r²SCAN predicts that cubic Cu3MgTe4 (P-43m, #215) has a wavelength of the dip in reflectivity of 510 nm and a reflectivity at the dip of 5 %.
r2SCAN+rVV10 gives monoclinic germanium ditelluride (C2/c, #15) a wavelength of the dip in reflectivity of 390 nm and a reflectivity at the dip of 28 %.
r²SCAN predicts that tetragonal Sr5Ag4In (P4/mmm, #123) has a wavelength of the dip in reflectivity of 560 nm and a reflectivity at the dip of 43 %.
r2SCAN+rVV10 predicts that monoclinic La4SiAsTe2 (P2/m, #10) has a wavelength of the dip in reflectivity of 630 nm and a reflectivity at the dip of 27 %.
r²SCAN gives orthorhombic BaAlSn2 (Cmcm, #63) a wavelength of the dip in reflectivity of 630 nm and a reflectivity at the dip of 48 %.
r²SCAN gives MoCrGa (I4mm) a wavelength of the dip in reflectivity of 470 nm and a reflectivity at the dip of 51 %.
r²SCAN gives orthorhombic ScZrNi (Pnma, #62) a wavelength of the dip in reflectivity of 570 nm and a reflectivity at the dip of 46 %.
r²SCAN gives hexagonal SrLa2Au6 (P6/mmm, #191) a wavelength of the dip in reflectivity of 400 nm and a reflectivity at the dip of 24 %.
r2SCAN+rVV10 predicts that monoclinic Au2AsTe (Cm, #8) has a wavelength of the dip in reflectivity of 630 nm and a reflectivity at the dip of 42 %.
r²SCAN gives cubic manganese mononitride (F-43m, #216) a wavelength of the dip in reflectivity of 460 nm and a reflectivity at the dip of 38 %.
r2SCAN+rVV10 predicts that La6SbTe3S2 (C2/m) has a wavelength of the dip in reflectivity of 660 nm and a reflectivity at the dip of 13 %.
r²SCAN predicts that tetragonal Y2SnGe2 (P4/mbm, #127) has a wavelength of the dip in reflectivity of 430 nm and a reflectivity at the dip of 49 %.